melt-quenched amorphous (HfO₂)₀.₇₈₈(SiO₂)₀.₁₇₆(Al₂O₃)₀.₀₃₆ by r2SCAN+rVV10 (remark: a learned potential made the glass) => average Born effective charge of Al 2.97 e, average Born effective charge of Hf 4.87 e, average Born effective charge of O -2.30 e, average Born effective charge of Si 3.54 e
melt-quenched amorphous (SiO₂)₀.₆₈₄(Al₂O₃)₀.₂₃(B₂O₃)₀.₀₈₆ by r2SCAN+rVV10 (remark: a learned potential made the glass) => average Born effective charge of Al 2.68 e, average Born effective charge of B 2.18 e, average Born effective charge of O -1.63 e, average Born effective charge of Si 3.18 e
melt-quenched amorphous In₂O₃–SnO₂ (55 mol% In₂O₃, 45 mol% SnO₂) by r2SCAN+rVV10 (remark: a learned potential made the glass) => average Born effective charge of In 3.30 e, average Born effective charge of O -2.14 e, average Born effective charge of Sn 4.04 e
melt-quenched amorphous HfO₂–TiO₂ (56 mol% HfO₂, 44 mol% TiO₂) by r2SCAN+rVV10 (remark: a learned potential made the glass) => average Born effective charge of Hf 5.22 e, average Born effective charge of O -2.55 e, average Born effective charge of Ti 4.87 e
melt-quenched amorphous (HfO₂)₀.₆₃₄(SiO₂)₀.₂₇₃(Nb₂O₅)₀.₀₉₃ by r2SCAN+rVV10 (remark: a learned potential made the glass) => average Born effective charge of Hf 4.91 e, average Born effective charge of Nb 5.55 e, average Born effective charge of O -2.25 e, average Born effective charge of Si 3.64 e
melt-quenched amorphous (ZrO₂)₀.₅₈(PbO)₀.₃₇(BaO)₀.₀₅ by r2SCAN+rVV10 (remark: a learned potential made the glass) => average Born effective charge of Ba 2.93 e, average Born effective charge of O -2.60 e, average Born effective charge of Pb 2.92 e, average Born effective charge of Zr 4.95 e
melt-quenched amorphous Ge₂₅As₁₄Sb₁₇Se₄₄ (at.%) by r2SCAN+rVV10 (remark: a learned potential made the glass) => average Born effective charge of As -0.39 e, average Born effective charge of Ge 2.03 e, average Born effective charge of Sb 2.21 e, average Born effective charge of Se -1.88 e
melt-quenched amorphous (SnO₂)₀.₈₃₄(Ga₂O₃)₀.₀₇(ZnO)₀.₀₉₆ by r2SCAN+rVV10 (remark: a learned potential made the glass) => average Born effective charge of Ga 3.13 e, average Born effective charge of O -2.06 e, average Born effective charge of Sn 4.10 e, average Born effective charge of Zn 2.30 e
melt-quenched amorphous Al₀.₅₄La₀.₄₆O₁.₂₁N₀.₂ by r2SCAN+rVV10 (remark: a learned potential made the glass) => average Born effective charge of Al 2.59 e, average Born effective charge of La 3.99 e, average Born effective charge of N -2.56 e, average Born effective charge of O -2.27 e
amorphous Ga63Zn32Sn5 oxide by r2SCAN+rVV10 (remark: a learned potential made the glass) => average Born effective charge of Ga 2.91 e, average Born effective charge of O -1.98 e, average Born effective charge of Sn 3.85 e, average Born effective charge of Zn 2.13 e